crystal	space group	case	method	Seebeck coefficient at 600 K (doping 1e+18 per cm³) [μV/K]	Seebeck coefficient at 600 K (doping 1e+19 per cm³) [μV/K]	Seebeck coefficient at 600 K (doping 1e+20 per cm³) [μV/K]	Seebeck coefficient at 600 K (doping 1e+21 per cm³) [μV/K]
silver aluminum sulfide	#156	hole carriers	HSE06 + SOC	735	537	341	162
KTlCl<sub>4</sub>	#88	conduction electrons	HSE06 + SOC	-534	-338	-159	-58